Simulation summary

Holes in Zn2TiF8 in C2/m was studied in r2SCAN + SOC, where its Seebeck coefficient at 900 K and a carrier concentration of 1e+18 cm⁻³ equals 856 μV/K, its Seebeck coefficient at 900 K and a carrier concentration of 1e+19 cm⁻³ equals 658 μV/K, its Seebeck coefficient at 900 K and a carrier concentration of 1e+20 cm⁻³ equals 459 μV/K and its Seebeck coefficient at 900 K and a carrier concentration of 1e+21 cm⁻³ equals 260 μV/K.
Within r2SCAN + SOC, electrons in InAlO3 in R-3 is found to have a Seebeck coefficient at 900 K and a carrier concentration of 1e+18 cm⁻³ of -486 μV/K, a Seebeck coefficient at 900 K and a carrier concentration of 1e+19 cm⁻³ of -291 μV/K and a Seebeck coefficient at 900 K and a carrier concentration of 1e+20 cm⁻³ of -121 μV/K.